Simulation summary

At the DFT (r2SCAN) level, Hf₃Ni₃Bi₄ in I-43d shows a magnetic moment of 0.00 μB/formula unit. At the DFT (r2SCAN) level, FeCoPdNi in Pmmm (remark: another spin order may be lower) shows a net moment per formula unit of 5.83 μB. At the WC level, Co₃Bi₂S₂ in C2/m (remark: other calculations of this phase find no net moment) shows a magnetic moment per formula unit of 0.88 μB. At the DFT (r2SCAN) level, CoSc₃O₇ in Amm2 shows a total spin moment of 2.00 μB per formula unit. According to r2SCAN+rVV10, Li₂Hg₃Cd₆SnTe₄Se₈ in P222 has a total magnetic moment per formula unit of 0.00 μB. At the r2SCAN+rVV10 level, Ca2In2Se5 in P-3m1 shows a magnetic moment of 0.00 μB/formula unit. According to DFT (PBEsol), CaBi₂ in Cmcm has a net moment per formula unit of 0.00 μB. According to DFT (r2SCAN), Sr2Ag3In in Cm has a total magnetic moment per formula unit of 0.00 μB. At the r2SCAN+rVV10 level, Rb₂CuHgBr₆ in C2/c shows a total magnetic moment of 0.00 μB/formula unit. According to DFT (r2SCAN), Y₂Au₂Zn₁₅ in R-3m has a magnetic moment of 0.00 μB/formula unit. According to HSEsol, BaPbTi2O6 in I4mm has a total magnetic moment per formula unit of 0.00 μB. At the r2SCAN0 level, K₂Al₂Sb₂O₇ in P-3m1 shows a M_tot of 0.00 μB per formula unit. At the DFT (r2SCAN) level, Mg₁₄NbBi in P-6m2 shows a total spin moment per formula unit of 0.00 μB. At the DFT (PBEsol) level, Mn₂RuPtAs₂ in Pmn2₁ (remark: another spin order may be lower) shows a net moment of 6.34 μB/formula unit. According to hybrid DFT (HSE06), CsAgMnO₃ in P2₁/m has a magnetic moment per formula unit of 0.00 μB. At the DFT-LDA level, Sr₂Cu₂CoO₂S₂ in I4/mmm (remark: other calculations of this phase find no net moment) shows a magnetic moment per formula unit of 1.76 μB.